Computed values

## Pb4TiIr3O14 (R-3m)
r²SCAN results
magnetic moment per formula unit: 0.00 μB

## TiTa3Se6 (P6322)
r²SCAN results
total spin moment: 1.04 μB per formula unit

## Ta4WMn (P4/mmm)
r²SCAN results
magnetic moment: 0.00 μB/formula unit

## NaCoGeO4 (P6222)
r²SCAN results
remark: another spin order may be lower
total magnetic moment: 1.34 μB/formula unit

## GdFeO3-type YVO3
GGA-PBEsol results
net magnetic moment: 2.0 μB per formula unit

## In12V(PF6)11F6 (P-3m1)
r²SCAN results
net moment per formula unit: 0.00 μB

## Ta2NiTe3 (C2/m)
r2SCAN+rVV10 results
remark: the magnetic order is undecided
total magnetic moment per formula unit: 0.00 μB

## CaSn2N2 (P-3m1)
r²SCAN results
net magnetic moment: 0.00 μB per formula unit